Computed values

crystal  space group  method  specific heat at constant volume at 298 K [kJ/(kg K)]
niobium vanadium oxide (NbVO4)  P2/c, monoclinic  r²SCAN+U  0.536